Computed values

tetragonal Mg2Zr3Cu (P4/mmm, #123) by MACE-MPA-0 (machine-learned potential) (remark: doubtful: the cell is unstable against strain in DFT) => compression modulus 66 GPa
orthorhombic La2SnTe5 (Pbam, #55), Mössbauer hyperfine parameters of 119Sn by r2SCAN+rVV10 => Sn isomer shift δ (vs. CaSnO3 or SnO2) 2.40 mm/s, Sn quadrupole splitting 0.02 mm/s
delta-U2Ti, (10-10)-oriented surface, terminated by half a plane of Ti over U by r2SCAN => Δz of surface Ti (positive away from the slab center) -0.12 Å
monoclinic AgBiO2 (P2_1/m, #11) by r2SCAN and r2SCAN+rVV10 => static k value 18